* PbCaBa₂Te₄ in P2/m, No. 10: LDA unit cell volume (8 atoms) 286.7 Å³
* Ta15C14 in Immm: r²SCAN unit cell volume 661.8 Å³, number of formula units Z 2, volume per atom 11.41 Å³
* silver antimony telluride in R3̄m, No. 166: PET-OMAD-S (machine-learned potential) unit cell volume (hexagonal axes, 12 atoms) 323.7 Å³
* AgCs₃Te₂O₈ in P3̄m1, No. 164: r²SCAN unit cell volume (14 atoms) 292.5 Å³
* Sn₄CoLa₂ in Amm2, No. 38: r²SCAN unit cell volume 371.8 Å³, number of formula units Z 2
* MoTiSiC in P6₃mc, No. 186: r²SCAN unit cell volume (8 atoms) 101.7 Å³
* Hf₃B₂ in P4/mbm, No. 127: PBEsol unit cell volume 142.0 Å³, number of formula units Z 2
* Sn₂Rh in I4/mcm, No. 140: MS-B86bl unit cell volume (12 atoms) 234.6 Å³, volume per atom 19.55 Å³
* KBeInCl4 in P21/m: r2SCAN+rVV10 unit cell volume (Z = 2) 355.7 Å³, volume per atom 25.41 Å³
* Ge5Si10C in P3m1: r²SCAN unit cell volume 315.4 Å³, number of formula units Z 1, volume per atom 19.71 Å³
* ZnBeTe₂ in Cm, No. 8: r²SCAN unit cell volume (16 atoms) 407.6 Å³
* Ni₇Fe in P6̄m2, No. 187: EAM (force field) unit cell volume (8 atoms) 88.53 Å³
* Zr₂UK₂Se₆ in C2/m, No. 12: r2SCAN+rVV10 unit cell volume (Z = 2) 631.8 Å³
* LuNd₄Li₅Se₂S₈ in P1, No. 1: r²SCAN unit cell volume 485.2 Å³, number of formula units Z 1
* AlInSb₂ in P4̄m2, No. 115: r²SCAN unit cell volume 128.6 Å³, number of formula units Z 1
* Ti₃HfCN₂ in Imm2, No. 44: MACE-MPA-0 (machine-learned potential) unit cell volume 165.5 Å³, number of atoms in the cell 14
* ordered Hf₀.₅Ti₀.₅O₂ in P1̄, No. 2: r2SCAN+rVV10 unit cell volume 128.9 Å³, number of atoms in the cell 12
* GaVF₃ in Pm3̄m, No. 221: PBEsol unit cell volume (5 atoms) 67.50 Å³
* Ag2HgSnS4 in I-42m: r²SCAN unit cell volume 395.5 Å³, number of formula units Z 2, volume per atom 24.72 Å³
* Sn₃As₂Se in Immm, No. 71: r²SCAN unit cell volume 296.5 Å³, number of atoms in the cell 12
* Nb2Co4Pt3 in P-3m1: PBEsol unit cell volume 120.5 Å³, number of formula units Z 1
* Ga₃ScO₃ in C2/m, No. 12: r²SCAN unit cell volume (Z = 20) 1982 Å³
* ZrZnIn₂N₄ in Pm, No. 6: MACE-MPA-0 (machine-learned potential) unit cell volume (8 atoms) 121.3 Å³
* AcCBr in C2/m, No. 12: r2SCAN+rVV10 unit cell volume (12 atoms) 329.0 Å³
* Sr2PbSnO6 in C2/m: SevenNet-0+D3(BJ) (machine-learned potential) unit cell volume 286.7 Å³, number of atoms in the cell 20, volume per atom 14.34 Å³
* ordered Mg₀.₂₅Zn₀.₇₅O in Cm, No. 8: PBEsol unit cell volume 189.7 Å³, number of atoms in the cell 16
* Mn₂SrO₄ in P2₁/m, No. 11: r2SCAN+U+rVV10 unit cell volume 183.8 Å³, number of atoms in the cell 14, volume per atom 13.13 Å³
* AlGaAsSb in Pmm2, No. 25: r²SCAN unit cell volume 103.8 Å³, number of formula units Z 1, volume per atom 25.95 Å³
* Mn₅CdBr₁₂ in C2/m, No. 12: r2SCAN+U+rVV10 unit cell volume (Z = 2) 980.6 Å³
* barium hydroxide in C2, No. 5: r2SCAN+rVV10 unit cell volume 133.6 Å³, number of formula units Z 2
* SnHf₂PbSe₂S₄ in Pmn2₁, No. 31: r2SCAN+rVV10 unit cell volume (20 atoms) 489.0 Å³
* WMoS3Se in P3m1: optB88-vdW unit cell volume 114.1 Å³, number of atoms in the cell 6